DFT results

r2SCAN predicts that the zirconium telluride Zr5Te4 [I4/m] has a unit cell volume (Z = 2) of 457.9 Å³. PET-OMat-S (machine-learned potential) predicts that the gallium sulfide GaS [I4/mmm] has a unit cell volume of 147.0 Å³, a number of atoms in the cell of 8 and a volume per atom of 18.37 Å³. MACE-MPA-0 (machine-learned potential) gives NaLiLa2Sn4O12 [Pm] a unit cell volume (20 atoms) of 262.8 Å³ and a volume per atom of 13.14 Å³. r2SCAN+U gives NiGeF6 [R-3] a unit cell volume (hexagonal axes, Z = 3) of 276.0 Å³. r2SCAN+U gives the lutetium iron oxide LuFe2O5 [P2_1/c] a unit cell volume (32 atoms) of 350.1 Å³. LDA predicts that Ga3Al2Bi2Sb3 [C2] has a unit cell volume of 580.5 Å³ and a number of atoms in the cell of 20. r2SCAN+rVV10 gives the barium indium selenide BaIn2Se4 [Cccm] a unit cell volume (28 atoms) of 873.3 Å³. PBEsol gives NaBiF6 [R-3] a unit cell volume (hexagonal axes) of 396.6 Å³, a number of formula units Z of 3 and a volume per atom of 16.52 Å³. r2SCAN+rVV10 gives BiAl2Se4 [P4/nnc] a unit cell volume (28 atoms) of 755.7 Å³. r2SCAN predicts that Ba(N3)Cl [P2_1/m] has a unit cell volume of 194.4 Å³, a number of formula units Z of 2 and a volume per atom of 19.44 Å³. MACE-MPA-0 (machine-learned potential) gives Y3Pd2Mg7 [R-3m] a unit cell volume (hexagonal axes, 36 atoms) of 840.5 Å³ and a volume per atom of 23.35 Å³. r2SCAN predicts that Tl2HSBr [P21/m] has a unit cell volume (10 atoms) of 271.8 Å³ and a volume per atom of 27.18 Å³. r2SCAN predicts that MoSiB [Cmcm] has a unit cell volume (12 atoms) of 131.4 Å³. PBEsol predicts that CaMgRh2N2 [Fmmm] has a unit cell volume of 679.7 Å³, a number of atoms in the cell of 48 and a volume per atom of 14.16 Å³. r2SCAN gives PrB2C2 [I4/mcm] a unit cell volume (Z = 4) of 226.4 Å³. GFN1-xTB (tight binding) predicts that W2Mo2SSe7 [P3m1] (remark: doubtful: it relaxed to a cell whose proportions differ from the given one's by over 8%) has a unit cell volume of 228.2 Å³ and a number of atoms in the cell of 12.